First-principles data

## MoMnFe4 [F-43m]
DFT (r2SCAN) results
ε_2 at 0.5 eV excluding the intraband (Drude) term: 42
ε_2 at 0.75 eV excluding the intraband (Drude) term: 44
ε_2 at 1 eV excluding the intraband (Drude) term: 47
ε_2 at 1.25 eV excluding the intraband (Drude) term: 36
ε_2 at 1.5 eV excluding the intraband (Drude) term: 35
ε_2 at 2 eV excluding the intraband (Drude) term: 35

## SnIn₂Ni₃ [#191]
DFT (r2SCAN) results
ε_2 at 0.5 eV excluding the intraband (Drude) term: 27
ε_2 at 0.75 eV excluding the intraband (Drude) term: 25
ε_2 at 1 eV excluding the intraband (Drude) term: 33
ε_2 at 1.25 eV excluding the intraband (Drude) term: 36
ε_2 at 1.5 eV excluding the intraband (Drude) term: 23
ε_2 at 2 eV excluding the intraband (Drude) term: 12

## Sn₆AuSe₃S₂ [#12]
r2SCAN+rVV10 results
ε_2 at 0.5 eV excluding the intraband (Drude) term: 54
ε_2 at 0.75 eV excluding the intraband (Drude) term: 47
ε_2 at 1 eV excluding the intraband (Drude) term: 42
ε_2 at 1.25 eV excluding the intraband (Drude) term: 32
ε_2 at 1.5 eV excluding the intraband (Drude) term: 27
ε_2 at 2 eV excluding the intraband (Drude) term: 23

## BiInTi₄ [#65]
DFT (r2SCAN) results
ε_2 at 3 eV excluding the intraband (Drude) term: 16
ε_2 at 5 eV excluding the intraband (Drude) term: 10

## Fe₄LaB [#191]
DFT (r2SCAN) results
ε_2 at 0.5 eV excluding the intraband (Drude) term: 65
ε_2 at 0.75 eV excluding the intraband (Drude) term: 42
ε_2 at 1 eV excluding the intraband (Drude) term: 33
ε_2 at 1.25 eV excluding the intraband (Drude) term: 29
ε_2 at 1.5 eV excluding the intraband (Drude) term: 27
ε_2 at 2 eV excluding the intraband (Drude) term: 24

## CuCoSr₂N [#123]
DFT (r2SCAN) results
ε_2 at 3 eV excluding the intraband (Drude) term: 8.6
ε_2 at 5 eV excluding the intraband (Drude) term: 3.6

## AlPd₄Y₂Si₃ [#115]
DFT (r2SCAN) results
ε_2 at 0.5 eV excluding the intraband (Drude) term: 73
ε_2 at 0.75 eV excluding the intraband (Drude) term: 38
ε_2 at 1 eV excluding the intraband (Drude) term: 26
ε_2 at 1.25 eV excluding the intraband (Drude) term: 18
ε_2 at 1.5 eV excluding the intraband (Drude) term: 13
ε_2 at 2 eV excluding the intraband (Drude) term: 9.1

## In₂Pd₅Ge [#55]
DFT (r2SCAN) results
ε_2 at 0.5 eV excluding the intraband (Drude) term: 127
ε_2 at 0.75 eV excluding the intraband (Drude) term: 69
ε_2 at 1 eV excluding the intraband (Drude) term: 35
ε_2 at 1.25 eV excluding the intraband (Drude) term: 19
ε_2 at 1.5 eV excluding the intraband (Drude) term: 15
ε_2 at 2 eV excluding the intraband (Drude) term: 14

## SnAgLa [#62]
DFT (r2SCAN) results
ε_2 at 3 eV excluding the intraband (Drude) term: 11
ε_2 at 5 eV excluding the intraband (Drude) term: 7.5

## Ta5GaSn2 [I4/mcm]
DFT (r2SCAN) results
ε_2 at 3 eV excluding the intraband (Drude) term: 16
ε_2 at 5 eV excluding the intraband (Drude) term: 11

## Ga₂Ir₂MgLa [#164]
DFT (r2SCAN) results
ε_2 at 3 eV excluding the intraband (Drude) term: 11
ε_2 at 5 eV excluding the intraband (Drude) term: 7.2

## In₂Ag₇Sr₃ [#166]
DFT (r2SCAN) results
ε_2 at 0.5 eV excluding the intraband (Drude) term: 152
ε_2 at 0.75 eV excluding the intraband (Drude) term: 67
ε_2 at 1 eV excluding the intraband (Drude) term: 39
ε_2 at 1.25 eV excluding the intraband (Drude) term: 25
ε_2 at 1.5 eV excluding the intraband (Drude) term: 20
ε_2 at 2 eV excluding the intraband (Drude) term: 9.9

## IrRu₅W₂ [#139]
DFT (r2SCAN) results
ε_2 at 0.5 eV excluding the intraband (Drude) term: 77
ε_2 at 0.75 eV excluding the intraband (Drude) term: 50
ε_2 at 1 eV excluding the intraband (Drude) term: 60
ε_2 at 1.25 eV excluding the intraband (Drude) term: 52
ε_2 at 1.5 eV excluding the intraband (Drude) term: 56
ε_2 at 2 eV excluding the intraband (Drude) term: 40

## In₄ZnMg₄ [#139]
DFT (r2SCAN) results
ε_2 at 0.5 eV excluding the intraband (Drude) term: 163
ε_2 at 0.75 eV excluding the intraband (Drude) term: 112
ε_2 at 1 eV excluding the intraband (Drude) term: 60
ε_2 at 1.25 eV excluding the intraband (Drude) term: 45
ε_2 at 1.5 eV excluding the intraband (Drude) term: 34
ε_2 at 2 eV excluding the intraband (Drude) term: 19

## InNi₄Y₄ [#12]
DFT (r2SCAN) results
ε_2 at 0.5 eV excluding the intraband (Drude) term: 81
ε_2 at 0.75 eV excluding the intraband (Drude) term: 49
ε_2 at 1 eV excluding the intraband (Drude) term: 33
ε_2 at 1.25 eV excluding the intraband (Drude) term: 28
ε_2 at 1.5 eV excluding the intraband (Drude) term: 24
ε_2 at 2 eV excluding the intraband (Drude) term: 19

## LaSc2Ir2 [I4/mmm]
DFT (r2SCAN) results
ε_2 at 3 eV excluding the intraband (Drude) term: 16
ε_2 at 5 eV excluding the intraband (Drude) term: 9.3

## Al₃Pt₄La₂Si [#115]
DFT (r2SCAN) results
ε_2 at 0.5 eV excluding the intraband (Drude) term: 68
ε_2 at 0.75 eV excluding the intraband (Drude) term: 51
ε_2 at 1 eV excluding the intraband (Drude) term: 35
ε_2 at 1.25 eV excluding the intraband (Drude) term: 29
ε_2 at 1.5 eV excluding the intraband (Drude) term: 20
ε_2 at 2 eV excluding the intraband (Drude) term: 11

## Y2Pd9Zn [P4/mmm]
DFT (r2SCAN) results
ε_2 at 3 eV excluding the intraband (Drude) term: 17
ε_2 at 5 eV excluding the intraband (Drude) term: 7.7

## Li3PrSb2 [P-3m1]
DFT (r2SCAN) results
ε_2 at 0.5 eV excluding the intraband (Drude) term: 0.08
ε_2 at 0.75 eV excluding the intraband (Drude) term: 0.04
ε_2 at 1 eV excluding the intraband (Drude) term: 3.2
ε_2 at 1.25 eV excluding the intraband (Drude) term: 11
ε_2 at 1.5 eV excluding the intraband (Drude) term: 12
ε_2 at 2 eV excluding the intraband (Drude) term: 13

## RhAu2Bi8 [C2/m]
r2SCAN+rVV10 results
ε_2 at 3 eV excluding the intraband (Drude) term: 15
ε_2 at 5 eV excluding the intraband (Drude) term: 5.4

## TiLaB₄ [#191]
DFT (r2SCAN) results
ε_2 at 0.5 eV excluding the intraband (Drude) term: 22
ε_2 at 0.75 eV excluding the intraband (Drude) term: 21
ε_2 at 1 eV excluding the intraband (Drude) term: 26
ε_2 at 1.25 eV excluding the intraband (Drude) term: 25
ε_2 at 1.5 eV excluding the intraband (Drude) term: 22
ε_2 at 2 eV excluding the intraband (Drude) term: 19

## ZnRh₃Y₂ [#194]
DFT (r2SCAN) results
ε_2 at 3 eV excluding the intraband (Drude) term: 17
ε_2 at 5 eV excluding the intraband (Drude) term: 6.6

## MgNi6Ge6 [P6/mmm]
DFT (r2SCAN) results
ε_2 at 3 eV excluding the intraband (Drude) term: 13
ε_2 at 5 eV excluding the intraband (Drude) term: 14

## AuPtYCa [#38]
DFT (r2SCAN) results
ε_2 at 3 eV excluding the intraband (Drude) term: 9.8
ε_2 at 5 eV excluding the intraband (Drude) term: 5.9

## SnPt₂Pd₆ [#12]
DFT (r2SCAN) results
ε_2 at 0.5 eV excluding the intraband (Drude) term: 109
ε_2 at 0.75 eV excluding the intraband (Drude) term: 64
ε_2 at 1 eV excluding the intraband (Drude) term: 43
ε_2 at 1.25 eV excluding the intraband (Drude) term: 35
ε_2 at 1.5 eV excluding the intraband (Drude) term: 29
ε_2 at 2 eV excluding the intraband (Drude) term: 19

## Cu₂Si₂As₃P [#5]
DFT (r2SCAN) results
ε_2 at 3 eV excluding the intraband (Drude) term: 7.7
ε_2 at 5 eV excluding the intraband (Drude) term: 9.8

## TiNiS₂ [#62]
DFT (r2SCAN) results
ε_2 at 3 eV excluding the intraband (Drude) term: 14
ε_2 at 5 eV excluding the intraband (Drude) term: 5.4

## Zn₂NiMgLa [#44]
DFT (r2SCAN) results
ε_2 at 0.5 eV excluding the intraband (Drude) term: 83
ε_2 at 0.75 eV excluding the intraband (Drude) term: 55
ε_2 at 1 eV excluding the intraband (Drude) term: 38
ε_2 at 1.25 eV excluding the intraband (Drude) term: 28
ε_2 at 1.5 eV excluding the intraband (Drude) term: 17
ε_2 at 2 eV excluding the intraband (Drude) term: 18

## Cu₂CaSrGe₂ [#164]
DFT (r2SCAN) results
ε_2 at 0.5 eV excluding the intraband (Drude) term: 11
ε_2 at 0.75 eV excluding the intraband (Drude) term: 3.8
ε_2 at 1 eV excluding the intraband (Drude) term: 15
ε_2 at 1.25 eV excluding the intraband (Drude) term: 22
ε_2 at 1.5 eV excluding the intraband (Drude) term: 18
ε_2 at 2 eV excluding the intraband (Drude) term: 15

## ZnIrAc [#194]
DFT (r2SCAN) results
ε_2 at 0.5 eV excluding the intraband (Drude) term: 37
ε_2 at 0.75 eV excluding the intraband (Drude) term: 30
ε_2 at 1 eV excluding the intraband (Drude) term: 33
ε_2 at 1.25 eV excluding the intraband (Drude) term: 26
ε_2 at 1.5 eV excluding the intraband (Drude) term: 20
ε_2 at 2 eV excluding the intraband (Drude) term: 27

## In₂Zn₂Ba [#129]
DFT (r2SCAN) results
ε_2 at 0.5 eV excluding the intraband (Drude) term: 32
ε_2 at 0.75 eV excluding the intraband (Drude) term: 23
ε_2 at 1 eV excluding the intraband (Drude) term: 21
ε_2 at 1.25 eV excluding the intraband (Drude) term: 22
ε_2 at 1.5 eV excluding the intraband (Drude) term: 20
ε_2 at 2 eV excluding the intraband (Drude) term: 17

## ordered W₀.₇₅Mo₀.₂₅ [#65]
DFT (r2SCAN) results
ε_2 at 0.5 eV excluding the intraband (Drude) term: 17
ε_2 at 0.75 eV excluding the intraband (Drude) term: 26
ε_2 at 1 eV excluding the intraband (Drude) term: 20
ε_2 at 1.25 eV excluding the intraband (Drude) term: 17
ε_2 at 1.5 eV excluding the intraband (Drude) term: 19
ε_2 at 2 eV excluding the intraband (Drude) term: 27